Computed values

crystal  space group  system  experiment  functional  result
NaBa<sub>2</sub>CuO<sub>3</sub>  P4/mmm  -  -  r2SCAN  magnetic moment per atom 0.00 μB/atom
K3SnTe3  C2/m  -  K3SnTe3 (monoclinic): density 3.66 g/cm³ (X-ray density)  r²SCAN+rVV10  ρ 3.70 g cm⁻³; E<sub>hull</sub> (compound itself excluded from the hull) 6 meV/atom; cohesive energy 2.94 eV atom⁻¹
Mg<sub>2</sub>GeS<sub>4</sub>  Fd-3m  -  -  r2SCAN  mean atomic volume 19.6 Å³/atom
BN  F-43m  at 10 GPa  BN (cubic, F-43m) at ambient pressure: band gap 6.0 eV (uncertainty 0.5 eV, X-ray emission spectra)  HSE06@PBE  computed bandgap 5.90 eV
TaOsP  Pnma  -  -  r2SCAN  ρ 15.70 g cm⁻³; E<sub>hull</sub> (compound itself excluded from the hull) 63 meV/atom; cohesive energy 7.11 eV atom⁻¹; Fermi-level density of states 0.21 per eV per atom
Li3Mn2In3O8  C222  -  -  r²SCAN+U  ρ 5.74 g cm⁻³; E<sub>hull</sub> (compound itself excluded from the hull) 10 meV/atom
RbKO  R-3m  -  -  vdW-DF3-opt2  ΔH<sub>f</sub> -1.13 eV atom⁻¹
La2CoCrO6  P21/c  -  -  r²SCAN+U  ρ 7.02 g cm⁻³; E<sub>hull</sub> (compound itself excluded from the hull) 0 meV/atom
ordered Sc<sub>0.5</sub>Al<sub>0.5</sub>N  R3m  -  -  r²SCAN+rVV10  magnetic moment per atom 0.00 μB/atom
KTl2BiF6  Fm-3m  -  -  r2SCAN  magnetic moment per atom 0.00 μB/atom
ordered Hf<sub>0.5</sub>Ti<sub>0.5</sub>F<sub>3</sub>  R-3  -  -  r²SCAN+rVV10  ΔH<sub>f</sub> -3.73 eV atom⁻¹
TiTaN3  R3c  -  -  r²SCAN, of the electrons alone, at long wavelengths  refractive index (RI) 3.647; birefringence δ 0.426